Computed values

RuWO5 (Pmma), (100) surface, 7.7 Å film by DFT-r2SCAN → mean nearest-neighbour distance 1.837 Å, geometric slab thickness excluding atomic radii 6.401 Å, closest atom–atom distance 1.724 Å
Y2S3 (No. 70), (001)-plane biaxial strain: +2%, cell clamped out of plane by DFT-r2SCAN → mean nearest-neighbour distance 2.736 Å, min. Y–1NN distance 2.732 Å, longest center-to-vertex distance in the Y coordination polyhedron 2.837 Å
Zr2MoSi2 (No. 127), applied [110]–[001] shear of +5.4% by DFT-r2SCAN → mean nearest-neighbour distance 2.551 Å, min. Si–1NN distance 2.416 Å, longest center-to-vertex distance in the Si coordination polyhedron 2.856 Å
LiNO3 (No. 167), +1.5% strain along the [1-100] axis, no transverse cell relaxation by DFT-PBEsol → mean nearest-neighbour distance 1.435 Å, min. N–1NN distance 1.261 Å, longest center-to-vertex distance in the N coordination polyhedron 1.261 Å
Li2CaAg2As2 (R-3m), +1.5% uniaxial strain along [0001], other dimensions held by DFT-r2SCAN → mean nearest-neighbour distance 2.699 Å, min. Ag–1NN distance 2.596 Å, longest center-to-vertex distance in the Ag coordination polyhedron 2.744 Å
MnFe2Si (No. 123), 120-degree spiral spin configuration by DFT-PBEsol → mean nearest-neighbour distance 2.393 Å
TiNb2AlC2 (No. 194), applied [1-100]–[0001] shear of +1.12% by DFT-r2SCAN → mean nearest-neighbour distance 2.273 Å, min. Nb–1NN distance 2.150 Å, longest center-to-vertex distance in the Nb coordination polyhedron 2.165 Å
CuIn4AlS8 (No. 111), using the CuIn4AlSe8 cell parameters by DFT-HSE06 → mean nearest-neighbour distance 2.389 Å, average distance from the S site to its 3 nearest neighbors 2.472 Å